Simulation summary

[PBE] Th2Sb in I4/mmm: unit cell volume = 368.2 Å³, number of atoms in the cell = 12
[LDA] trigonal InLu2YMg2 in P3m1: unit cell volume (Z = 1) = 143.4 Å³
[PBE] LiMg7 in Im-3m: unit cell volume = 357.5 Å³, number of atoms in the cell = 16
[PBE+D3] chalcopyrite magnesium silicon diphosphide: unit cell volume (Z = 4) = 326.9 Å³
[r²SCAN] SbScO3 in R3m: unit cell volume (hexagonal axes) = 222.9 Å³, number of formula units Z = 3, volume per atom = 14.86 Å³
[PBEsol] triclinic KCsC2N10O4 in P1: unit cell volume = 279.9 Å³, number of formula units Z = 1
[r²SCAN] TaAs in I41md: unit cell volume = 138.7 Å³, number of formula units Z = 4
[r2SCAN+rVV10] C2HO2Br3 in C2/c: unit cell volume = 1202 Å³, number of atoms in the cell = 64
[r2SCAN+U] trigonal InCeCaCl6 in P-31c: unit cell volume = 601.0 Å³, number of atoms in the cell = 18, volume per atom = 33.39 Å³
[SevenNet-0 (machine-learned potential)] monoclinic GaBi2O4F in C2/m: unit cell volume = 215.3 Å³, number of formula units Z = 2
[B3LYP] Ca27RuC26Se9 in P3m1: unit cell volume (63 atoms) = 1240 Å³
[r2SCANh] monoclinic In2HgCu2S5 in Cm: unit cell volume = 441.2 Å³, number of atoms in the cell = 20
[r2SCAN+U] monoclinic CoSr2O4 in P21: unit cell volume = 219.2 Å³, number of formula units Z = 2
[GFN1-xTB (tight binding)] orthorhombic MoW2S9 in Cmmm: unit cell volume (24 atoms) = 660.4 Å³
[rev-vdW-DF2] orthorhombic perovskite lanthanum scandium oxide: unit cell volume (20 atoms) = 266.6 Å³
[PET-OMat-S (machine-learned potential)] orthorhombic Mg3SbAs in Pmm2: unit cell volume = 135.1 Å³, number of atoms in the cell = 5, volume per atom = 27.02 Å³
[r2SCAN+SOC] tetragonal In2ZnZr3 in P4/mmm: unit cell volume = 124.3 Å³, number of formula units Z = 1
[HSE06] NpSbTe in P4/nmm: unit cell volume = 174.7 Å³, number of atoms in the cell = 6, volume per atom = 29.12 Å³
[PET-OMat-S (machine-learned potential)] orthorhombic Ga2V5ZrN2 in Amm2: unit cell volume = 256.5 Å³, number of atoms in the cell = 20
[PET-OMat-S (machine-learned potential)] CaNi3SiGe3O12 in R-3: unit cell volume (hexagonal axes, Z = 3) = 573.6 Å³
[PBE] VCr3N4 in Pmmm (remark: not the ground state; doubtful): unit cell volume = 71.19 Å³, number of formula units Z = 1, volume per atom = 8.899 Å³
[PBEsol] Sn2Si3Ge11 in Pm: unit cell volume = 377.7 Å³, number of formula units Z = 1
[rev-vdW-DF2] Ta2Pb2CS2 in R-3m: unit cell volume (hexagonal axes, Z = 3) = 424.2 Å³
[r²SCAN] orthorhombic NiZr3O in Cmcm: unit cell volume = 320.8 Å³, number of atoms in the cell = 20